Simulation summary

With DFT (PBEsol), we obtain for CsCl-type ScAg a mean energy of a set of vacancies of 1.51 eV.
Calculations on ScGe (Cmcm) with DFT (r2SCAN) yield a mean energy of a set of vacancies of 1.78 eV.
Calculations on Nb2OsAl3 (P63/mmc) with DFT (r2SCAN) yield a mean energy of a set of vacancies of 2.49 eV.
Calculations on La2Ni4SnSb3 (P-4m2) with DFT (r2SCAN) yield a mean energy of a set of vacancies of 0.84 eV.